When Li4UO5 [I4/m] is calculated with DFT-r2SCAN, the total magnetic moment per formula unit is 0.00 μB.
We ran r²SCAN+rVV10 on monoclinic BiMgO2Cl [P2_1/m] and found that its total magnetic moment per formula unit is 0.00 μB.
We ran HSE06+D3 on rhombohedral AsI3 (arsenic(III) iodide) [R-3] and found that its total magnetic moment per formula unit is 0.00 μB.
We ran DFT-r2SCAN on Li4Y3Ni4Sb4 [P-43m] and found that its total magnetic moment per formula unit is 0.00 μB.
When tetragonal MnRhIr [P4/mmm] is calculated with DFT-r2SCAN, the total magnetic moment per formula unit is 0.00 μB.
When Zn2SnO4 [P4122] is calculated with DFT-r2SCAN, the total magnetic moment per formula unit is 0.00 μB.
When cubic K2LiIrO6 [Fm-3m] is calculated with DFT-PBE, the total magnetic moment per formula unit is 0.00 μB.
When monoclinic Te2O5 (tellurium pentoxide) [P2_1] is calculated with DFT-HSE06, the total magnetic moment per formula unit is 0.00 μB.
When Mn2FePt3 [Pmmm] is calculated with LAK (remark: not the ground state), the total magnetic moment per formula unit is 12.37 μB.
We ran DFT-PBE on tetragonal La3V3Tl2C2 [P-4m2] (remark: another spin order may be lower) and found that its total magnetic moment per formula unit is 5.69 μB.
When cubic Sc3AgN [Pm-3m] is calculated with DFT-r2SCAN, the total magnetic moment per formula unit is 1.17 μB.
When trigonal NdPb4Sb4 [P-3m1] is calculated with r²SCAN+rVV10 (remark: 4f moments left out), the total magnetic moment per formula unit is 0.00 μB.
We ran DFT-r2SCAN on KNi3PbS2 [R-3m] (remark: the magnetic order is undecided) and found that its total magnetic moment per formula unit is 1.00 μB.
We ran r²SCAN+rVV10 on monoclinic In2Te3 (diindium tritelluride) [Cc] and found that its total magnetic moment per formula unit is 0.00 μB.
When tetragonal Mn6Sn2CN [P4/mmm] is calculated with DFT-r2SCAN, the total magnetic moment per formula unit is 0.00 μB.
We ran DFT (LDA) on B19 TiPd [Pmma] and found that its total magnetic moment per formula unit is 0.00 μB.
We ran DFT-r2SCAN on Ca6BiO8 [Fm-3m] (remark: the magnetic order is undecided) and found that its total magnetic moment per formula unit is 0.39 μB.
When orthorhombic Cs2IrOCl5 [Cmcm] is calculated with DFT-PBEsol (remark: other calculations of this phase find no net moment), the total magnetic moment per formula unit is 2.00 μB.
When tetragonal Ti5Mn4Cu [P4/mmm] is calculated with DFT-r2SCAN (remark: doubtful; other calculations of this phase find no net moment), the total magnetic moment per formula unit is 2.75 μB.
When tetragonal Al2MoO6 [P4_2/mnm] is calculated with DFT-r2SCAN, the total magnetic moment per formula unit is 0.00 μB.
When tetragonal AgCu2TaS4 [P-42m] is calculated with DFT-HSE06, the total magnetic moment per formula unit is 0.00 μB.
We ran r²SCAN+D4 on cubic SeICl3 [I-43m] and found that its total magnetic moment per formula unit is 0.00 μB.
We ran DFT-r2SCAN on orthorhombic VOs2 [Pnma] and found that its total magnetic moment per formula unit is 0.00 μB.
We ran r²SCAN+U on monoclinic Li2NiCoO4 [P2/c] and found that its total magnetic moment per formula unit is 0.00 μB.